First-principles data

Crystal & Space group & Theory & Remark & Result \\
\hline
Cu3Pt2Ta2O12 & Pn-3 & r2SCAN+U & - & unit cell volume (Z = 2) 418.8 Å³ \\
Al$_2$As$_2$In$_3$NP$_2$ & Cm, #8 & DFT-PBEsol & - & unit cell volume (20 atoms) 433.2 Å³; volume per atom 21.66 Å³ \\
Br$_3$Cl$_3$CuNb & R3, #146 & r2SCAN+D4 & - & unit cell volume (hexagonal axes, 24 atoms) 659.8 Å³ \\
Ba2WO4(O2) & P21/c & r2SCAN+rVV10 & - & unit cell volume 572.4 Å³; number of formula units Z 4; volume per atom 15.90 Å³ \\
BCuSeTe & Cc, #9 & PBEsol+U & - & unit cell volume (Z = 4) 303.9 Å³ \\
calcium cerium sulfide CaCe$_3$S$_4$ & Cmmm, #65 & DFT-PBEsol & - & unit cell volume 354.6 Å³; number of formula units Z 2 \\
Ca-Ag-Al-Sn compound Ca$_2$Ag$_3$AlSn$_4$ & P$\bar{4}$m2, #115 & DFT-r2SCAN & - & unit cell volume (Z = 1) 241.5 Å³ \\
magnesium aluminum antimonide Mg$_{14}$AlSb & P$\bar{6}$m2, #187 & DFT-PBE & - & unit cell volume (16 atoms) 359.6 Å³; volume per atom 22.47 Å³ \\
Ti-Ta-W compound TiTaW$_2$ & P4/mmm, #123 & DFT-PBE & - & unit cell volume (4 atoms) 66.43 Å³ \\
double perovskite La$_2$O$_6$TiZn & - & DFT-r2SCAN & - & unit cell volume (20 atoms) 247.2 Å³ \\
calcium titanium oxide Ca$_3$TiO$_5$ & I4/mcm, #140 & LDA+U & - & unit cell volume 445.8 Å³; number of formula units Z 4; volume per atom 12.38 Å³ \\
SnSi3O8 & Immm & DFT-PBEsol & - & unit cell volume 214.6 Å³; number of atoms in the cell 24; volume per atom 8.940 Å³ \\
V & Fddd, #70 & SevenNet-0 (machine-learned potential) & doubtful: it relaxed to a cell whose proportions differ from the given one's by over 8% & unit cell volume (8 atoms) 107.5 Å³ \\
calcium iron zirconium oxide CaFe$_2$ZrO$_6$ & R3, #146 & CHGNet 0.3.0 (machine-learned potential) & doubtful: it relaxed to a cell whose proportions differ from the given one's by over 8% & unit cell volume (hexagonal axes, 30 atoms) 361.7 Å³ \\
palladium tin sulfide Pd$_3$Sn$_2$S$_2$ & R$\bar{3}$m, #166 & PET-OMat-S (machine-learned potential) & - & unit cell volume (hexagonal axes, 21 atoms) 418.4 Å³ \\
sodium indium neptunium bromide NaIn$_2$NpBr$_6$ & R3, #146 & r2SCAN+U & - & unit cell volume (hexagonal axes, 30 atoms) 1091 Å³; volume per atom 36.37 Å³ \\